Task: estimate the HSE06 result for ZnCl2 (space group Pna21).
Answer: ion-clamped dielectric constant 2.90, index of refraction 1.70, double refraction 0.019, sub-bandgap reflectance 0.067 and electronic part of the polarisability (αel) 6.70 Å³ per formula unit
In experiments on ZnCl2 (α, I-42d), the refractive index is 1.687 (at 589 nm, lower of two principal indices).

Task: estimate the HSE06 result for Tl3AsS3 (space group R3m, No. 160).
Answer: ion-clamped dielectric constant 8.53, index of refraction 2.92, double refraction 0.195, sub-bandgap reflectance 0.240 and electronic part of the polarisability (αel) 31.6 Å³ per formula unit